DFT results

Compound & Space group & Method & Result \\
\hline
VIr2Te6 & C2/m & SevenNet-0 (machine-learned potential) & volume of the conventional unit cell 455.5 Å³; number of atoms in the cell 18; volume per atom 25.31 Å³ \\
Au2InIrSc4 & C2/m & r2SCAN & cell volume 310.3 Å³; number of atoms in the cell 16 \\